## Pd₃TiCa₂Sb₄ [#115]
r2SCAN results
unit cell volume: 229.1 Å³
number of atoms in the cell: 10

## HfTa3C4 [Pm-3m]
r2SCAN results
unit cell volume (Z = 1): 91.08 Å³

## HfTaVC2 [R3m]
PET-OMat-S (machine-learned potential) results
unit cell volume (hexagonal axes, 15 atoms): 189.5 Å³

## InAl₃Cu₂Ag [#38]
PBEsol results
unit cell volume: 441.2 Å³
number of atoms in the cell: 28
volume per atom: 15.76 Å³